Simulation summary

Task: estimate the LDA result for HgO (P3221) (+2% uniaxial strain along [11-20], other dimensions held) (remark: doubtful).
Answer: hole mass (harmonic mean over directions) 1.975 m_e

Task: estimate the r²SCAN+D3(BJ) result for InGaS2Se (Cmc21).
Answer: hole mass (harmonic mean over directions) 0.825 m_e and median energy of the optical transitions 5.840 eV

Task: estimate the rMS-RPBEl result for ordered Hg0.6Zn0.4S (No. 160) (remark: doubtful: the gap is so narrow that the bands may be inverted).
Answer: hole mass (harmonic mean over directions) 0.146 m_e

Q: What does r²SCAN+D4 give for the beryllium zinc cadmium selenide BeZn2CdSe4 (No. 111)?
A: The hole mass (harmonic mean over directions) is 0.328 m_e, the highest zone-centre vibration of the computed cell is 439.8 cm⁻¹ and the energy of mixing from BeZn3Se4 and BeCd3Se4 in the P-43m structure is 15.92 meV/atom.

Task: estimate the rVV10 result for an ultrathin sheet of ZrTeSe4 (No. 12) (2 layers thick).
Answer: hole mass (harmonic mean over directions) 0.199 m_e

Q: What does PBEsol+U give for CaBiSbTiO6 (No. 146)?
A: The hole mass (harmonic mean over directions) is 3.020 m_e.

Task: estimate the AM05 result for Al2InP2Sb (No. 8) (remark: doubtful).
Answer: hole mass (harmonic mean over directions) 0.209 m_e

Q: What does MS-B86bl give for AgMgCuSe2 (P2/c)?
A: The hole mass (harmonic mean over directions) is 0.587 m_e.

Task: estimate the PBEsol result for LiIn5S4Se4 (P-42m) (-1% uniaxial strain along [110]) (remark: doubtful).
Answer: hole mass (harmonic mean over directions) 0.375 m_e

Q: What does EV93 give for HfAg2Cs2SeS3 (No. 1) (remark: doubtful)?
A: The hole mass (harmonic mean over directions) is 0.972 m_e.

Q: What does r2SCAN give for the calcium indium chloride CaInCl3 (No. 160) (remark: doubtful)?
A: The hole mass (harmonic mean over directions) is 2.315 m_e.

Task: estimate the LDA result for HgPO2I (No. 11).
Answer: hole mass (harmonic mean over directions) 1.148 m_e

Q: What does r²SCAN+rVV10 give for the copper cobalt sulfide CuCoS2 (No. 11)?
A: The hole mass (harmonic mean over directions) is 1.038 m_e.

Q: What does r2SCAN give for the rubidium silver oxide Rb3AgO2 (No. 72) (remark: doubtful)?
A: The hole mass (harmonic mean over directions) is 4.071 m_e.

Q: What does LDA give for the potassium barium phosphide KBaP (No. 216) (-1.2% equibiaxial strain in (110)) (remark: doubtful)?
A: The hole mass (harmonic mean over directions) is 1.092 m_e.

Task: estimate the HSE06 result for Cu2MnZrTe4 (Fmm2) (remark: doubtful).
Answer: hole mass (harmonic mean over directions) 0.722 m_e